First-principles data

When La₂Rh₃PtGe₄ (P4̄m2) is calculated with r²SCAN, the DOS at EF with SOC is 0.53 per eV per atom.
When Ni2MnPtO8 (P2/m) is calculated with r²SCAN+U, the DOS at EF with SOC is 0.29 per eV per atom.